According to PET-OMat-S (machine-learned potential), rhombohedral Al$_4$MnPd$_2$ [R$\bar{3}$m] has a c$_{44}$ of 48.13 GPa, an isotropic Poisson ratio (VRH) of 0.306, a polycrystalline longitudinal sound velocity of 5.728 km s⁻¹, a polycrystalline transverse sound velocity of 3.028 km s⁻¹ and a Θ$_D$ (elastic) of 406.6 K.